Simulation summary

LaRhPoO6 (space group P312)
functional: HSE06
lowest optical phonon at the zone centre (negative if imaginary): 118.0 cm⁻¹

AlPS4 (space group No. 82)
functional: PET-OMAD-S+D3(BJ) (machine-learned potential)
lowest optical phonon at the zone centre (negative if imaginary): 110.5 cm⁻¹
mean lattice thermal conductivity at 300 K: 5.135 W/(m K)
lattice thermal conductivity across the c axis at 300 K: 4.523 W/(m K)
lattice thermal conductivity along the c axis at 300 K: 6.360 W/(m K)
mean lattice thermal conductivity at 300 K with a single isotope of each element: 5.167 W/(m K)

ZnSc2ZrN4 (space group I-4)
functional: r2SCAN
lowest optical phonon at the zone centre (negative if imaginary): 164.2 cm⁻¹

ordered Ga0.6Al0.4N (space group No. 119), at 6 GPa
functional: r2SCAN
lowest optical phonon at the zone centre (negative if imaginary): 144.2 cm⁻¹
mean lattice thermal conductivity at 300 K: 122.2 W/(m K)
lattice thermal conductivity across the c axis at 300 K: 146.1 W/(m K)
mean lattice thermal conductivity at 300 K with a single isotope of each element: 135.1 W/(m K)
measured: Ga0.6Al0.4N (alloy, P63mc): thermal conductivity = 25 W/(m K) (300 K, 0.7 um thick HVPE film on sapphire, 3-omega)

BeSe (space group No. 129), -0.5% uniaxial strain along [100]
functional: PET-OMAD-S+D3(BJ) (machine-learned potential)
lowest optical phonon at the zone centre (negative if imaginary): 136.2 cm⁻¹

ordered Sc0.5Al0.5N (space group No. 156), -2.25% uniaxial strain along [11-20]
functional: r2SCAN
lowest optical phonon at the zone centre (negative if imaginary): 199.6 cm⁻¹
mean lattice thermal conductivity at 300 K: 74.50 W/(m K)
lattice thermal conductivity across the c axis at 300 K: 83.19 W/(m K)
lattice thermal conductivity along the c axis at 300 K: 57.10 W/(m K)
mean lattice thermal conductivity at 300 K with a single isotope of each element: 74.53 W/(m K)

YNi2Zn (space group No. 166)
functional: PBEsol
lowest optical phonon at the zone centre (negative if imaginary): 108.5 cm⁻¹
resistivity from phonons at 300 K (in the basal plane): 10.75 μΩ cm
resistivity from phonons at 300 K (along c): 32.14 μΩ cm
electron-phonon coupling constant λ: 0.261
electrons' mean free path at 300 K: 8.245 nm

SrBi2O6 (space group No. 162), +4.5% biaxial strain in the (10-10) plane
functional: vdW-DF-cx
lowest optical phonon at the zone centre (negative if imaginary): 72.52 cm⁻¹

Ni8Sn (space group No. 139), +3% biaxial strain in the (001) plane
functional: r2SCAN
lowest optical phonon at the zone centre (negative if imaginary): 115.7 cm⁻¹

HfZrIr2Co2Pb2 (space group No. 115)
functional: MACE-MPA-0 (machine-learned potential)
lowest optical phonon at the zone centre (negative if imaginary): 77.49 cm⁻¹

Au3AgZn4 (space group No. 166)
functional: PBEsol
lowest optical phonon at the zone centre (negative if imaginary): 44.27 cm⁻¹

B6P2AsSb3 (space group P3m1)
functional: PBEsol
lowest optical phonon at the zone centre (negative if imaginary): 65.68 cm⁻¹
mean lattice thermal conductivity at 300 K: 115.0 W/(m K)
lattice thermal conductivity across the c axis at 300 K: 153.4 W/(m K)
mean lattice thermal conductivity at 300 K with a single isotope of each element: 135.4 W/(m K)

Ba2OsBiO6 (space group No. 148), -1.5% uniaxial strain along [1-100]
functional: MACE-MPA-0 (machine-learned potential)
remark: not the ground state; doubtful: the cells may differ in a second way, such as a distortion that only some of them made, so their differences needn't come from the stated change
lowest optical phonon at the zone centre (negative if imaginary): 47.14 cm⁻¹

Hf2AlC (space group No. 160)
functional: HSE12
lowest optical phonon at the zone centre (negative if imaginary): 141.6 cm⁻¹

Lu2AlGaN4 (space group No. 12)
functional: r2SCAN
lowest optical phonon at the zone centre (negative if imaginary): 105.4 cm⁻¹
mean electronic relative permittivity: 7.500
long-wavelength refractive index (mean over directions): 2.739

ordered Mg0.2Cd0.8O (space group No. 82), -2.25% uniaxial strain along [001]
functional: r2SCAN
lowest optical phonon at the zone centre (negative if imaginary): 80.52 cm⁻¹

SrMg2N2 (space group P-3m1), +1% biaxial strain in the (0001) plane
functional: PBEsol
lowest optical phonon at the zone centre (negative if imaginary): 136.3 cm⁻¹
mean lattice thermal conductivity at 300 K: 9.030 W/(m K)
lattice thermal conductivity across the c axis at 300 K: 9.921 W/(m K)
lattice thermal conductivity along the c axis at 300 K: 7.248 W/(m K)
mean lattice thermal conductivity at 300 K with a single isotope of each element: 9.158 W/(m K)

LiFe2IO6 (space group No. 146)
functional: HISS
lowest optical phonon at the zone centre (negative if imaginary): 18.11 cm⁻¹

TiPd5 (space group No. 65)
functional: EAM (force field)
lowest optical phonon at the zone centre (negative if imaginary): 108.2 cm⁻¹

MgZn5Te6 (space group No. 156)
functional: PBEsol
lowest optical phonon at the zone centre (negative if imaginary): 22.33 cm⁻¹

B11 TiAg (space group No. 129), +2.4% uniaxial strain along [110], other dimensions held
functional: HISS
lowest optical phonon at the zone centre (negative if imaginary): 84.99 cm⁻¹

η-AuSn4 (space group No. 68), +1.6% biaxial strain in the (010) plane, other dimensions held
functional: SevenNet-l3i5 (machine-learned potential)
lowest optical phonon at the zone centre (negative if imaginary): 23.71 cm⁻¹

CaAuO2 (space group No. 12), on the lattice of SrAuO2
functional: r2SCAN
lowest optical phonon at the zone centre (negative if imaginary): 52.09 cm⁻¹

Sc3ZnAl3Ge2 (space group No. 189)
functional: PBEsol
lowest optical phonon at the zone centre (negative if imaginary): 127.0 cm⁻¹
resistivity from phonons at 300 K (in the basal plane): 40.17 μΩ cm
resistivity from phonons at 300 K (along c): 48.59 μΩ cm
electron-phonon coupling constant λ: 0.404
electrons' mean free path at 300 K: 4.630 nm